With optB88-vdW, we obtain for a freestanding sheet of SnTaHfSe6 in Cm (number of layers: 2) a DOS within ~0.2 eV of EF of 0.250 states/eV per atom.
With DFT-PBEsol, we obtain for the (110) surface of SnAu2Sr3 in P4/mmm (film 8.0 angstroms in thickness) (remark: doubtful) a DOS within ~0.2 eV of EF of 0.494 states/eV per atom.
Calculations on NiSi2P3 in Imm2 with DFT (LDA) yield a DOS within ~0.2 eV of EF of 0.231 states/eV per atom.
Calculations on LiScRhPt in F-43m with DFT (r2SCAN) yield a DOS within ~0.2 eV of EF of 0.310 states/eV per atom, a mean Fermi velocity ⟨vF⟩ of 8.233 10⁵ m/s, a modulus of rigidity (Hill average) of 44.73 GPa, an E_Hill of 120.5 GPa, a C11 of 172.7 GPa and a C12 of 111.1 GPa.
With DFT (LDA), we obtain for InSr in Cmcm a DOS within ~0.2 eV of EF of 0.585 states/eV per atom and a mean Fermi velocity ⟨vF⟩ of 4.754 10⁵ m/s.
Calculations on Pt8Ge in I4/mmm (on the lattice of Ru8Ge) with OFR2 yield a DOS within ~0.2 eV of EF of 0.874 states/eV per atom.
With DFT (r2SCAN), we obtain for Cu4Sr2Ba in Immm (lattice parameters set to BaSr2Ag4 values) a DOS within ~0.2 eV of EF of 0.508 states/eV per atom.
With DFT (r2SCAN), we obtain for SnCd2Sr3Ge in Imm2 a DOS within ~0.2 eV of EF of 0.498 states/eV per atom.
Calculations on Ni2PdSi2 in I4/mmm (at 6 GPa) with hybrid DFT (HSE06) yield a DOS within ~0.2 eV of EF of 0.417 states/eV per atom.
Calculations on the (11-20) surface of SnSc2N in P63/mmc (film 8.2 angstroms in thickness) with DFT-PBEsol yield a DOS within ~0.2 eV of EF of 0.629 states/eV per atom.
With hybrid DFT (HSE06), we obtain for a (100) film of Rh2Ge (about 11 Å thick) a DOS within ~0.2 eV of EF of 0.488 states/eV per atom.
With DFT (r2SCAN), we obtain for Pb3SiC in Cm a DOS within ~0.2 eV of EF of 0.234 states/eV per atom.
Calculations on Ti2YN3 in I4/mmm (at 4.5 GPa) with revTPSS yield a DOS within ~0.2 eV of EF of 0.393 states/eV per atom.
Calculations on SnCu6Sb in Fm-3m (lattice parameters set to Rh6SnSb values) with hybrid DFT (HSE06) yield a DOS within ~0.2 eV of EF of 0.319 states/eV per atom.
With hybrid DFT (HSE06), we obtain for Al3BP3Sb in P3m1 (at 2 GPa) a DOS within ~0.2 eV of EF of 0.098 states/eV per atom.
With MS0, we obtain for Mn2N (dimanganese nitride) in Pnnm a DOS within ~0.2 eV of EF of 0.486 states/eV per atom, a DOS spin polarization near EF of -10.20 % and a max. atomic spin moment ms of 2.444 Bohr magnetons. Experimentally, Mn2N (orthorhombic, Pbcn) has an ordered moment of 1.6 μB (for Mn, 120 K).
With r2SCAN+D3(BJ), we obtain for HfZrTiTe6 in P3m1 a DOS within ~0.2 eV of EF of 0.314 states/eV per atom.
Calculations on Cu3Ag2Co in P-3m1 with WC yield a DOS within ~0.2 eV of EF of 0.548 states/eV per atom, a DOS spin polarization near EF of -43.58 % and a max. atomic spin moment ms of 1.673 Bohr magnetons.
Calculations on the (110) surface of PtFeSc2 in P4/mmm (film 6.7 angstroms in thickness) with DFT-PBEsol yield a DOS within ~0.2 eV of EF of 1.316 states/eV per atom, a DOS spin polarization near EF of -47.87 % and a max. atomic spin moment ms of 1.865 Bohr magnetons.
Calculations on Al2PtMo in P4/mmm with rSCAN yield a DOS within ~0.2 eV of EF of 0.653 states/eV per atom and a mean Fermi velocity ⟨vF⟩ of 3.516 10⁵ m/s.
Calculations on WRu2Zn in P4/mmm (on the lattice of WCo2Zn) with hybrid DFT (HSE06) yield a DOS within ~0.2 eV of EF of 0.707 states/eV per atom and a mean Fermi velocity ⟨vF⟩ of 6.417 10⁵ m/s.
Calculations on Hf4N in Cmce with DFT-PBEsol yield a DOS within ~0.2 eV of EF of 0.614 states/eV per atom.
Calculations on LaPt2Al in R-3m with DFT-PBEsol yield a DOS within ~0.2 eV of EF of 0.499 states/eV per atom, a mean Fermi velocity ⟨vF⟩ of 5.544 10⁵ m/s, a modulus of rigidity (Hill average) of 37.91 GPa, an E_Hill of 102.2 GPa, a C11 of 186.8 GPa and a C12 of 86.72 GPa.
Calculations on PtCo2 in P-3m1 with rMS-RPBEl yield a DOS within ~0.2 eV of EF of 0.786 states/eV per atom, a mean Fermi velocity ⟨vF⟩ of 4.133 10⁵ m/s, a DOS spin polarization near EF of -60.57 % and a max. atomic spin moment ms of 1.915 Bohr magnetons.
With DFT (r2SCAN), we obtain for AuPt5 in Cmmm a DOS within ~0.2 eV of EF of 1.304 states/eV per atom.
Calculations on Mg2SbN in R-3m (on the lattice of Mg2BiN) with optB86b-vdW yield a DOS within ~0.2 eV of EF of 0.136 states/eV per atom.
Calculations on Pd3PtFe2Re4 in P4mm with r2SCAN-L yield a DOS within ~0.2 eV of EF of 0.915 states/eV per atom, a DOS spin polarization near EF of 7.03 % and a max. atomic spin moment ms of 2.035 Bohr magnetons.
Calculations on Ru2Nb2CN in Imm2 with r2SCAN+SOC yield a DOS within ~0.2 eV of EF of 0.741 states/eV per atom.
Calculations on BiAu in Fm-3m with r2SCAN+SOC yield a DOS within ~0.2 eV of EF of 0.504 states/eV per atom and a mean Fermi velocity ⟨vF⟩ of 11.71 10⁵ m/s.
With HSE06+D3(BJ), we obtain for a freestanding sheet of SnNi2Te2 (two monolayers stacked with a 180° twist, tellurium above nickel) a DOS within ~0.2 eV of EF of 0.383 states/eV per atom.
Calculations on Ru2La3Ge3 in C2/m (-2% (010) biaxial strain) with DFT (r2SCAN) yield a DOS within ~0.2 eV of EF of 0.490 states/eV per atom, an E_strain of 8.265 meV atom⁻¹ and a mean in-plane stress σ∥ (positive = tensile) of -2.896 GPa.
Calculations on Al2Sr6O in Fm-3m with hybrid DFT (HSE06) yield a DOS within ~0.2 eV of EF of 1.025 states/eV per atom, a C11 of 21.27 GPa, a C12 of 31.92 GPa and a C44 of 23.30 GPa.